Calculated properties

Compound  Space group  Method  Result
Ge1 O1 Pr1 Zn1  P4/nmm  DFT (r2SCAN)  unit-cell volume 152.2 Å³; number of formula units Z 2; volume per atom 19.02 Å³
Au1 Sr2  Fm$\bar{3}$m  DFT (r2SCAN)  unit-cell volume 444.7 Å³; number of formula units Z 4
PbRuO4  Cmmm  MACE-MPA-0 (machine-learned potential)  unit-cell volume (12 atoms) 158.0 Å³
C1 N1 Ti2  P4/mmm  DFT (r2SCAN)  unit-cell volume (Z = 1) 39.12 Å³
Fe2 S6 Y1  P$\bar{3}$1m  DFT-PBEsol  unit-cell volume (Z = 1) 155.3 Å³
ordered Mg$_{0.5}$Zn$_{0.5}$PbBr$_4$  C2/m  PET-MAD-S 1.6+D3(BJ) (machine-learned potential)  unit-cell volume (24 atoms) 730.5 Å³
manganese hexafluorosilicate  R$\bar{3}$  DFT (r2SCAN)  unit-cell volume (hexagonal axes, Z = 3) 285.8 Å³
I1 O8 Sc1 Tl2  Cmmm  DFT (r2SCAN)  unit-cell volume 321.1 Å³; number of atoms in the cell 24
CaZn3O4  R3m  rigid-ion Morse (force field)  unit-cell volume (hexagonal axes) 315.7 Å³; number of atoms in the cell 24; volume per atom 13.16 Å³
LiBeH3  P-1  DFT (r2SCAN)  unit-cell volume (Z = 2) 92.10 Å³
Ca1 Ga4 Ti2  I4/mmm  HSE03  unit-cell volume 251.4 Å³; number of formula units Z 2
ordered CsBa$_{1.5}$Sr$_{1.5}$  R3m  SevenNet-0 (machine-learned potential)  unit-cell volume (hexagonal axes) 1537 Å³; number of atoms in the cell 24; volume per atom 64.03 Å³
Ba2 O6 Pb1 Zr1  P4/mmm  DFT-PBEsol  unit-cell volume 151.0 Å³; number of atoms in the cell 10
C7 Ti3 W4  R$\bar{3}$m  DFT (r2SCAN)  unit-cell volume (hexagonal axes, Z = 3) 427.6 Å³; volume per atom 10.18 Å³
Ge2SeS  Pmc21  rev-vdW-DF2  unit-cell volume 177.9 Å³; number of atoms in the cell 8; volume per atom 22.24 Å³
Ge3As4  Fd-3m  OFR2  unit-cell volume 1229 Å³; number of atoms in the cell 56; volume per atom 21.95 Å³